Crystal & Symmetry & System & Method & Result & experiment \\
\hline
GdY2H4 & R-3m & - & r²SCAN & crystallographic density D$_{x}$ 5.36 g/cm3; formation energy with respect to competing phases 19 meV/atom; cohesion energy 3.75 eV per atom; total DOS at the Fermi energy 0.30 per eV per atom & - \\
PbGaI$_{5}$ & P4/n, no. 85 & - & r²SCAN & crystallographic density D$_{x}$ 4.83 g/cm3; formation energy with respect to competing phases 31 meV/atom; cohesion energy 2.34 eV per atom & - \\
vacancy-ordered double perovskite Cs2PdBr6 & Fm-3m & - & r2SCAN+rVV10 & crystallographic density D$_{x}$ 4.80 g/cm3; cohesion energy 2.85 eV per atom & - \\
Na$_{3}$In$_{4}$Te$_{8}$ & P422, no. 89 & - & r2SCAN+rVV10 & crystallographic density D$_{x}$ 5.32 g/cm3; formation energy with respect to competing phases 48 meV/atom; cohesion energy 2.87 eV per atom; total DOS at the Fermi energy 0.34 per eV per atom & - \\
SrAuGe & Imm2 & - & GGA-PBE & crystallographic density D$_{x}$ 8.25 g/cm3; formation energy with respect to competing phases -34 meV/atom; cohesion energy 3.49 eV per atom; total DOS at the Fermi energy 0.36 per eV per atom & - \\
TaTiC$_{2}$ & P4/mmm, no. 123 & 1/1 SL & GGA-PBEsol & crystallographic density D$_{x}$ 10.03 g/cm3; average distance from each atom to its closest neighbor 2.179 Å; a 3.099 Å; length of lattice vector c 4.358 Å; average distance d$_{avg}$ from Ta to the 6 nearest atoms 2.187 Å; average distance d$_{avg}$ from Ti to the 6 nearest atoms 2.187 Å & - \\
TiNb$_{2}$O$_{3}$ & P4/mmm, no. 123 & - & r2SCAN+U & crystallographic density D$_{x}$ 6.45 g/cm3; formation energy with respect to competing phases 60 meV/atom; total DOS at the Fermi energy 0.20 per eV per atom & - \\
rubidium perchlorate & Cmcm, no. 63 & - & GGA-PBE & crystallographic density D$_{x}$ 2.42 g/cm3; cohesion energy 3.09 eV per atom & RbClO4 (Pnma): density = 3.01 g/cm³ \\
caesium metagermanate & C2/m, no. 12 & - & r2SCAN+rVV10 & crystallographic density D$_{x}$ 4.50 g/cm3; cohesion energy 4.27 eV per atom & - \\
bct5 elemental silicon & - & - & r²SCAN & crystallographic density D$_{x}$ 2.67 g/cm3; formation energy with respect to competing phases 366 meV/atom; cohesion energy 4.30 eV per atom; total DOS at the Fermi energy 0.30 per eV per atom & Si (diamond, Fd-3m): cohesive energy = 4.66 eV per atom (0 K); Si (phase not stated): density = 2.33 g/cm³ (77 K) \\
La$_{2}$CoCu$_{3}$Si$_{4}$ & P4$_{2}$/nnm, no. 134 & - & r²SCAN & crystallographic density D$_{x}$ 6.29 g/cm3; formation energy with respect to competing phases 18 meV/atom; cohesion energy 4.90 eV per atom; total DOS at the Fermi energy 0.37 per eV per atom & - \\
PbTiF$_{6}$ & R$\bar{3}$m, no. 166 & - & r²SCAN & crystallographic density D$_{x}$ 5.79 g/cm3; cohesion energy 4.88 eV per atom & - \\
BaSrPdH$_{6}$ & Aea2, no. 41 & - & r²SCAN & crystallographic density D$_{x}$ 4.75 g/cm3; cohesion energy 3.01 eV per atom & - \\
InBF4 & F-43m & - & r2SCAN+rVV10 & crystallographic density D$_{x}$ 3.51 g/cm3; formation energy with respect to competing phases 35 meV/atom; cohesion energy 4.79 eV per atom & - \\
LiTcN$_{2}$ & I$\bar{4}$2d, no. 122 & - & r²SCAN & crystallographic density D$_{x}$ 4.58 g/cm3; formation energy with respect to competing phases 250 meV/atom; cohesion energy 4.69 eV per atom; total DOS at the Fermi energy 0.28 per eV per atom & - \\
dicesium manganese tetrachloride & I4/mmm, no. 139 & - & r2SCAN+U & crystallographic density D$_{x}$ 3.40 g/cm3; formation energy with respect to competing phases -9 meV/atom & - \\
strontium mononitride & C2/m, no. 12 & NM calculation & r2SCAN+rVV10 & crystallographic density D$_{x}$ 4.00 g/cm3; cohesion energy 4.07 eV per atom; total DOS at the Fermi energy 0.505 per eV per atom & - \\
CaN2 & I4/mmm & - & r²SCAN & crystallographic density D$_{x}$ 2.92 g/cm3; formation energy with respect to competing phases -71 meV/atom; cohesion energy 4.53 eV per atom; total DOS at the Fermi energy 0.09 per eV per atom & - \\
K$_{2}$TiTe$_{2}$Se & Cmc2$_{1}$, no. 36 & - & r2SCAN+rVV10 & crystallographic density D$_{x}$ 3.62 g/cm3; cohesion energy 3.58 eV per atom & - \\
MgNi7 & Fm-3m & - & r²SCAN & crystallographic density D$_{x}$ 8.18 g/cm3; formation energy with respect to competing phases 65 meV/atom; cohesion energy 4.28 eV per atom; total DOS at the Fermi energy 0.96 per eV per atom & - \\
V$_{2}$IrB$_{2}$ & Pnnm, no. 58 & - & r²SCAN & crystallographic density D$_{x}$ 10.37 g/cm3; formation energy with respect to competing phases 48 meV/atom; cohesion energy 6.52 eV per atom; total DOS at the Fermi energy 0.50 per eV per atom & - \\
Ag$_{2}$CoTe$_{2}$ & Ibam, no. 72 & - & r²SCAN & crystallographic density D$_{x}$ 8.06 g/cm3; formation energy with respect to competing phases 101 meV/atom; cohesion energy 3.01 eV per atom; total DOS at the Fermi energy 0.39 per eV per atom & - \\
Tl2MnS6 & R-3 & - & r²SCAN & crystallographic density D$_{x}$ 5.45 g/cm3; cohesion energy 3.17 eV per atom & - \\
Y$_{3}$NCl$_{6}$ & P$\bar{1}$, no. 2 & - & r2SCAN+rVV10 & crystallographic density D$_{x}$ 3.38 g/cm3; formation energy with respect to competing phases 26 meV/atom; cohesion energy 5.14 eV per atom & - \\
beta-antimony(III) bromide & - & - & r2SCAN+D3 & crystallographic density D$_{x}$ 4.41 g/cm3; formation energy with respect to competing phases -258 meV/atom & SbBr3 (phase not stated): density = 4.35 g/cm³ (298 K) \\
CaPtSn & Pnma & - & r²SCAN & crystallographic density D$_{x}$ 8.75 g/cm3; formation energy with respect to competing phases -90 meV/atom; cohesion energy 4.68 eV per atom; total DOS at the Fermi energy 0.38 per eV per atom & - \\
U2B2N & R-3m & - & r²SCAN & crystallographic density D$_{x}$ 13.79 g/cm3; formation energy with respect to competing phases 68 meV/atom; cohesion energy 6.52 eV per atom; total DOS at the Fermi energy 0.74 per eV per atom & - \\
orthorhombic yttrium barium cuprate & - & - & r²SCAN & crystallographic density D$_{x}$ 6.43 g/cm3; formation energy with respect to competing phases 9 meV/atom; cohesion energy 5.12 eV per atom; total DOS at the Fermi energy 0.19 per eV per atom & density = 6370 kg/m³ (polycrystal, 298 K) \\
Ho$_{3}$W$_{2}$B$_{10}$ & P2/m, no. 10 & - & GGA-PBE & crystallographic density D$_{x}$ 9.85 g/cm3; formation energy with respect to competing phases 71 meV/atom; total DOS at the Fermi energy 0.23 per eV per atom & - \\
In$_{2}$Bi & Imma, no. 74 & - & r²SCAN & crystallographic density D$_{x}$ 8.10 g/cm3; formation energy with respect to competing phases 104 meV/atom; cohesion energy 2.31 eV per atom; total DOS at the Fermi energy 0.38 per eV per atom & - \\
Be$_{4}$SbI$_{5}$ & Pmm2, no. 25 & - & r2SCAN+rVV10 & crystallographic density D$_{x}$ 4.70 g/cm3; formation energy with respect to competing phases 91 meV/atom; cohesion energy 2.96 eV per atom & - \\
W$_{2}$MoSe$_{6}$ & P$\bar{6}$2m, no. 189 & - & r2SCAN+D4 & crystallographic density D$_{x}$ 7.60 g/cm3; formation energy with respect to competing phases 21 meV/atom & - \\